First-principles data

Calculations on PdBeGa2 (space group Cmcm) with r2SCAN meta-GGA yield a magnetic moment per atom of 0.0 μB/atom.
Calculations on post-perovskite NaMgF3 with r2SCAN meta-GGA yield a density of 3.18 g/cm^3, an energy relative to competing phases of 28 meV/atom and a cohesive energy of 4.57 eV per atom. In the lab, NaMgF3 (neighborite, perovskite type, Pcmn, Pnma) shows a density of 3.058 g/cm³ (X-ray density).
Calculations on an ultrathin sheet of MoSTe (180°-twisted bilayer, S-on-Mo stacking) with DFT-LDA yield a bilayer E_bind per unit area of 0.247 J/m^2.
Calculations on rhombohedral TiNbMoC2 (space group No. 160) with DFT (PBEsol) yield a frequency of the lowest Γ-point optical mode (negative values denote imaginary frequencies) of 152.2 cm^-1, a phonon-limited in-plane resistivity ρab at 300 K of 20.54 uOhm cm, a phonon resistivity ρph parallel to c at T = 300 K of 19.91 uOhm cm, a λep of 0.339 and an electronic mean free path ℓ at 300 K of 7.774 nm.
Calculations on orthorhombic V5OF8 (space group No. 71) with r²SCAN+U yield a calculated min. direct gap of 2.58 eV.
With DFT (PBE), we obtain for hexagonal Hg (space group No. 194) a formation energy of 0.0 eV per atom.
With r²SCAN, of the electrons alone, we obtain for orthorhombic AgBiI4 (space group No. 74) an optical anisotropy Δn of 0.267 and a refractive index n of 2.444.
Calculations on tetragonal HfZrTi2N4 (space group No. 99) with DFT (PBEsol) yield a bulk modulus B of 274 GPa.
With r²SCAN+D4, we obtain for orthorhombic LiAl(CN2)2 (space group No. 58) a magnetic moment per atom of 0.0 μB/atom.
Calculations on trigonal K3Cl2F5 (space group No. 164) with DD-RSH-CAM yield a calculated band-gap energy of 9.4 eV.
With DFT (PBE), we obtain for TbAgZn (space group Pnma) a density of 8.67 g/cm^3, an energy relative to competing phases of 14 meV/atom and an electronic density of states at the Fermi level N(EF) of 0.62 per eV per atom.
With r2SCAN meta-GGA, we obtain for orthorhombic CsRbAu (space group No. 63) a transparency bandwidth above the lowest plasmon energy of 0.00 eV, a photon-energy span of the hyperbolic band of 0.00 eV, a C* of 17, a CIE 1976 lightness (L*) of 44, a color coordinate a* of 13 and a yellowness (b*) of -10.
With r2SCAN meta-GGA, we obtain for Pt5TlAs (space group P4/mmm) a modulus of rigidity of 53 GPa and a Young's modulus E of 147 GPa.
With r2SCAN meta-GGA, we obtain for trigonal CaIr2As2 (space group No. 154) a density of 9.58 g/cm^3 and a cohesive energy of 5.09 eV per atom.
With r2SCAN meta-GGA, we obtain for Dy2SeS2 (space group P-3m1) a formation energy of -2.3 eV per atom.
With r2SCAN meta-GGA, we obtain for orthorhombic V2IrB2 (space group No. 65) a formation energy of -0.8 eV per atom.